{"compound": "Sr2In2O5", "space_group": "C2/m, no. 12", "method": "r2SCAN+D3(BJ)-ATM", "conventional cell volume (18 atoms) [Å³]": 264.6}
{"compound": "Sc4SbS3", "space_group": "P63/mmc, no. 194", "method": "r2SCAN", "unit-cell volume [Å³]": 309.8, "number of atoms in the cell": 16}
{"compound": "Ca5Cr2N7", "space_group": "P-1", "method": "r2SCAN", "unit cell volume [Å³]": 395.1, "number of atoms in the cell": 28}
{"compound": "BAs", "space_group": "P63/mmc", "method": "rev-vdW-DF2", "unit cell volume (4 atoms) [Å³]": 72.80}